Calculated properties

[DFT-LDA] MgNi4Ga3 (R-3m), (10-10)-oriented surface, 3.6 Å thick (remark: doubtful: it includes the strain energy of another functional's geometry): surface formation energy = 1.82 J m-2
[DFT (PBEsol)] MgYRh (P-62m), (10-10)-oriented surface, 18.8 Å thick: surface formation energy = 1.27 J m-2
[r²SCAN+rVV10] SnGeO4 (Cmmm), (331) surface: surface formation energy = 1.65 J m-2
[SevenNet-0 (machine-learned potential)] Ag4CuIn3 (P3m1), (11-20)-oriented surface, 4.6 Å thick: surface formation energy = 0.51 J m-2
[r2SCAN meta-GGA] HoPd5Si (P4/mmm), (113) surface: surface formation energy = 1.75 J m-2
[r2SCAN meta-GGA] ScHf4NbSi4 (P4/m), (100)-oriented surface: surface formation energy = 1.93 J m-2
[PET-OMat-S (machine-learned potential)] Pd2NiTe2 (Ibam), (110)-oriented surface, 10.9 Å thick: surface formation energy = 0.69 J m-2
[r²SCAN+rVV10] RbYBr4 (C2/c), (110) surface: surface formation energy = 0.08 J m-2
[r²SCAN+rVV10] ordered MgSe0.5S0.5 (R-3m), (10-14)-oriented surface: surface formation energy = 0.73 J m-2
[HSE06 hybrid DFT] Pt3Cu2In (Cmmm), (010)-oriented surface, 18.1 Å thick (remark: doubtful: it includes the strain energy of another functional's geometry): surface formation energy = 1.42 J m-2
[r2SCAN meta-GGA] Pd3Al2 (I4/mmm), (112)-oriented surface: surface formation energy = 1.58 J m-2
[DFT (PBEsol)] BaAl2Ge2 (I4/mmm), (001)-oriented surface, alternate slab termination: surface formation energy = 0.84 J m-2